First-principles data

With r2SCAN, we obtain for V2AsN (P6_3/mmc, hexagonal) a σ_abs/V for a small spherical nanoparticle in water at λ = 400–700 nm of 14 μm²/μm³ and a σ_abs/V for a small spherical nanoparticle in water at λ = 700–1350 nm of 3.5 μm²/μm³.
With r2SCAN, we obtain for IrPt3Zn4 (P4/mmm, tetragonal) a σ_abs/V for a small spherical nanoparticle in water at λ = 400–700 nm of 20 μm²/μm³ and a σ_abs/V for a small spherical nanoparticle in water at λ = 700–1350 nm of 5.2 μm²/μm³.
Calculations on MoPt6Al (P4/mmm, tetragonal) with r2SCAN yield a σ_abs/V for a small spherical nanoparticle in water at λ = 400–700 nm of 8.3 μm²/μm³ and a σ_abs/V for a small spherical nanoparticle in water at λ = 700–1350 nm of 3.1 μm²/μm³.
Calculations on Hf2TiFe3 (P4/mmm) with r2SCAN yield a σ_abs/V for a small spherical nanoparticle in water at λ = 400–700 nm of 8.5 μm²/μm³ and a σ_abs/V for a small spherical nanoparticle in water at λ = 700–1350 nm of 4.1 μm²/μm³.